{"compound": "F1 Na5 Nd4 O16 Si4", "space_group": "No. 82", "system": "Cl_O, at (x, y, z) = (0.11, 0.38, 0.03), Wyckoff 8g", "method": "r2SCAN with HSE06 band edges", "remark": "4f levels left out", "(-/+) defect level above the top of the valence band [eV]": 5.09, "(-/+) defect level below the bottom of the conduction band [eV]": 1.24}
{"compound": "Ba3 Nb2 O18 P4", "space_group": "No. 2", "system": "O_i", "method": "HSE06", "(2+/3+) defect level above the top of the valence band [eV]": 0.43, "(2+/3+) defect level below the bottom of the conduction band [eV]": 4.46, "(+/2+) defect level above the top of the valence band [eV]": 0.46, "(+/2+) defect level below the bottom of the conduction band [eV]": 4.43, "(0/+) defect level above the top of the valence band [eV]": 1.27, "(0/+) defect level below the bottom of the conduction band [eV]": 3.63}
{"compound": "Ca5Sn2As6", "space_group": "Pbam", "system": "O on As's site, site 4h at 0.07 0.39 0.5", "method": "r2SCAN+rVV10 with HSE06 band edges", "(-/+) defect level above the top of the valence band [eV]": 0.63, "(-/+) defect level below the bottom of the conduction band [eV]": 0.17}
{"compound": "ZnGaAlO4", "space_group": "Imma", "system": "Ga vacancy", "method": "HSE06", "(3-/2-) defect level above the top of the valence band [eV]": 2.32, "(3-/2-) defect level below the bottom of the conduction band [eV]": 2.78}
{"compound": "α-quartz GeO2", "space_group": "No. 152", "system": "Si_Ge-F_O complex", "method": "HSE06", "remark": "F_O–Si_Ge(-1) has rearranged away from the named sites", "(-/+) defect level above the top of the valence band [eV]": 4.46, "(-/+) defect level below the bottom of the conduction band [eV]": 1.01}
{"compound": "AlN", "space_group": "F-43m", "system": "Be on Al's site", "method": "r2SCAN with HSE06 band edges", "remark": "further charges may be stable", "(-/0) defect level above the top of the valence band [eV]": 1.57, "(-/0) defect level below the bottom of the conduction band [eV]": 2.99}
{"compound": "MgSnAsP", "space_group": "I212121", "system": "As vacancy", "method": "r2SCAN+rVV10 with HSE06 band edges", "(0/+) defect level above the top of the valence band [eV]": 0.59, "(0/+) defect level below the bottom of the conduction band [eV]": 1.12, "(-/0) defect level above the top of the valence band [eV]": 0.86, "(-/0) defect level below the bottom of the conduction band [eV]": 0.85}
{"compound": "Be1 Te2 Zn1", "space_group": "No. 31", "system": "Li_Zn", "method": "HSE06", "(-/0) defect level above the top of the valence band [eV]": 0.06, "(-/0) defect level below the bottom of the conduction band [eV]": 2.56}
{"compound": "Cd1 Ga1 N1 O1", "space_group": "No. 29", "system": "S_N", "method": "r2SCAN with HSE06 band edges", "remark": "further charges may be stable", "(0/+) defect level above the top of the valence band [eV]": 1.63, "(0/+) defect level below the bottom of the conduction band [eV]": 0.02}
{"compound": "MgGeP2", "space_group": "I-42d", "system": "interstitial Ge", "method": "HSE06", "(+/2+) defect level above the top of the valence band [eV]": 0.89, "(+/2+) defect level below the bottom of the conduction band [eV]": 1.22}
{"compound": "stibnite Sb2S3", "system": "V_Sb, on the 4c site with fractional coordinates (0.03, 0.25, 0.17)", "method": "HSE06", "(+/3+) defect level above the top of the valence band [eV]": 0.26, "(+/3+) defect level below the bottom of the conduction band [eV]": 1.58, "(3-/+) defect level above the top of the valence band [eV]": 0.89, "(3-/+) defect level below the bottom of the conduction band [eV]": 0.94}
{"compound": "BaY2O4", "space_group": "Pnma", "system": "F on O's site, site 4c at 0.38 0.25 0.52", "method": "HSE06", "(0/+) defect level above the top of the valence band [eV]": 4.82, "(0/+) defect level below the bottom of the conduction band [eV]": 0.03}
{"compound": "corundum-type In2O3", "space_group": "R-3c", "system": "Mg on In's site", "method": "HSE06", "remark": "further charges may be stable", "(-/0) defect level above the top of the valence band [eV]": 0.81, "(-/0) defect level below the bottom of the conduction band [eV]": 1.92}
{"compound": "Hf1 O4 Zr1", "space_group": "No. 7", "system": "La_Hf-La_Hf complex, ordered alloy phase", "method": "PBE0", "remark": "the host may rearrange around La_Hf–La_Hf(+2); the host may rearrange around La_Hf–La_Hf(0); La_Hf–La_Hf can rearrange into a lower defect", "(0/2+) defect level above the top of the valence band [eV]": 0.92}
{"compound": "In2 O9 Sc4", "space_group": "No. 165", "system": "V_O, crystallographic site 6f, (x, y, z) = (0.31, 0, 0.25)", "method": "HSE06", "remark": "further charges may be stable", "(+/2+) defect level above the top of the valence band [eV]": 3.17, "(+/2+) defect level below the bottom of the conduction band [eV]": 2.26, "(0/+) defect level above the top of the valence band [eV]": 3.42, "(0/+) defect level below the bottom of the conduction band [eV]": 2.01, "(2-/0) defect level above the top of the valence band [eV]": 5.12, "(2-/0) defect level below the bottom of the conduction band [eV]": 0.31}
{"compound": "CuAu-type InGaP2", "system": "V_Ga", "method": "HSE06", "(+/3+) defect level above the top of the valence band [eV]": 0.13, "(+/3+) defect level below the bottom of the conduction band [eV]": 1.64, "(3-/+) defect level above the top of the valence band [eV]": 1.12, "(3-/+) defect level below the bottom of the conduction band [eV]": 0.64}
{"compound": "Ag1 Ba1 Sc1 Se3", "space_group": "No. 11", "system": "K_Ba", "method": "HSE06", "(-/0) defect level above the top of the valence band [eV]": 0.03, "(-/0) defect level below the bottom of the conduction band [eV]": 1.39}
{"compound": "Al4 As4 Cd1 Se1", "space_group": "No. 160", "system": "Se_As, 3a (0, 0, 0.05)", "method": "r2SCAN with HSE06 band edges", "(0/+) defect level above the top of the valence band [eV]": 2.19, "(0/+) defect level below the bottom of the conduction band [eV]": 0.04}
{"compound": "alpha-Ge3N4", "system": "Si_N, on the 6c site with fractional coordinates (0.0, 0.68, 0.04)", "method": "HSE06", "remark": "further charges may be stable", "(+/3+) defect level above the top of the valence band [eV]": 1.15, "(+/3+) defect level below the bottom of the conduction band [eV]": 2.64, "(0/+) defect level above the top of the valence band [eV]": 2.12, "(0/+) defect level below the bottom of the conduction band [eV]": 1.68, "(-/0) defect level above the top of the valence band [eV]": 2.21, "(-/0) defect level below the bottom of the conduction band [eV]": 1.58}
{"compound": "Mg3 O6 Te1", "space_group": "No. 146", "system": "Cl_O, at (0.05, 0.37, 0.28) on the 9b Wyckoff position", "method": "HSE06", "(0/+) defect level above the top of the valence band [eV]": 4.00, "(0/+) defect level below the bottom of the conduction band [eV]": 1.04, "(-/0) defect level above the top of the valence band [eV]": 4.15, "(-/0) defect level below the bottom of the conduction band [eV]": 0.89}
{"compound": "orthorhombic YF3", "space_group": "Pnma", "system": "F vacancy, site 8d at 0.17 0.56 0.88", "method": "r2SCAN with HSE06 band edges", "remark": "further charges may be stable", "(0/+) defect level above the top of the valence band [eV]": 7.29, "(0/+) defect level below the bottom of the conduction band [eV]": 2.97, "(-/0) defect level above the top of the valence band [eV]": 8.28, "(-/0) defect level below the bottom of the conduction band [eV]": 1.97}
{"compound": "Ca10Mg10Si20O60 glass", "system": "Cr_Mg, ⟨…⟩ over sites", "method": "HSE06", "remark": "this method failed its lab check; a learned potential made the glass; HSE06 spreads holes too much in silica", "(+/2+) defect level above the top of the valence band [eV]": 0.73, "(+/2+) defect level below the bottom of the conduction band [eV]": 5.01, "(0/+) defect level above the top of the valence band [eV]": 2.85, "(0/+) defect level below the bottom of the conduction band [eV]": 2.89, "(-/0) defect level above the top of the valence band [eV]": 5.22, "(-/0) defect level below the bottom of the conduction band [eV]": 0.51}
{"compound": "BaNbSbO6", "space_group": "P-31c", "system": "interstitial H", "method": "r2SCAN with HSE06 band edges", "remark": "further charges may be stable", "(0/+) defect level above the top of the valence band [eV]": 3.55, "(0/+) defect level below the bottom of the conduction band [eV]": 0.65}
{"compound": "beta-Ga2O3", "space_group": "C2/m", "system": "vacancy of Ga next to a vacancy of O", "method": "r2SCAN", "remark": "v_Ga–v_O can rearrange into a lower defect; at or just beyond a band edge in HSE06", "(3-/-) defect level above the top of the valence band [eV]": 3.22}
{"compound": "O12 S3 Sn2", "space_group": "No. 2", "system": "F_O, 2i site at (0.32, 0.39, 0.86)", "method": "r2SCAN+rVV10 with HSE06 band edges", "(-/+) defect level above the top of the valence band [eV]": 2.24, "(-/+) defect level below the bottom of the conduction band [eV]": 2.38}
{"compound": "As1 S2 Sb2", "space_group": "No. 12", "system": "H_i", "method": "DD-RSH-CAM", "(0/+) defect level above the top of the valence band [eV]": 0.55, "(0/+) defect level below the bottom of the conduction band [eV]": 0.00}
{"compound": "Cs3LiTi7O16", "space_group": "P1", "system": "F on O's site, site 1a at 0.15 0.44 0.23", "method": "HSE06", "remark": "further charges may be stable", "(0/+) defect level above the top of the valence band [eV]": 3.78, "(0/+) defect level below the bottom of the conduction band [eV]": 0.78}
{"compound": "Bi2 Ca1 Mg2", "space_group": "No. 164", "system": "Pm_Ca", "method": "r2SCAN+rVV10 with HSE06 band edges", "remark": "further charges may be stable; 4f levels left out", "(0/+) defect level above the top of the valence band [eV]": 0.94, "(0/+) defect level below the bottom of the conduction band [eV]": 0.18}
{"compound": "Cd4 Se3 Te1", "space_group": "No. 160", "system": "V_Se, 3a (0, 0, 0.56)", "method": "r2SCAN+rVV10 with HSE06 band edges", "remark": "further charges may be stable", "(0/2+) defect level above the top of the valence band [eV]": 0.46, "(0/2+) defect level below the bottom of the conduction band [eV]": 0.45}
{"compound": "MgTa2O6", "space_group": "Pbcn", "system": "N on O's site, site 8d at 0.24 0.37 0.42", "method": "HSE06", "(2+/3+) defect level above the top of the valence band [eV]": 1.01, "(2+/3+) defect level below the bottom of the conduction band [eV]": 4.75, "(-/0) defect level above the top of the valence band [eV]": 2.23, "(-/0) defect level below the bottom of the conduction band [eV]": 3.53}
{"compound": "SrWON2", "space_group": "P1", "system": "N vacancy, site 1a at 0.26 0.71 0.74", "method": "DD-RSH-CAM", "remark": "further charges may be stable", "(+/3+) defect level above the top of the valence band [eV]": 1.07, "(+/3+) defect level below the bottom of the conduction band [eV]": 0.45, "(0/+) defect level above the top of the valence band [eV]": 1.52, "(0/+) defect level below the bottom of the conduction band [eV]": 0.00}
{"compound": "amorphous Si2N2O", "system": "Si on N's site, mean over sites", "method": "HSE06", "remark": "this method failed its lab check in oxides; a learned potential made the glass", "(+/2+) defect level above the top of the valence band [eV]": 0.35, "(+/2+) defect level below the bottom of the conduction band [eV]": 4.33, "(0/+) defect level above the top of the valence band [eV]": 1.88, "(0/+) defect level below the bottom of the conduction band [eV]": 2.81, "(-/0) defect level above the top of the valence band [eV]": 1.94, "(-/0) defect level below the bottom of the conduction band [eV]": 2.74}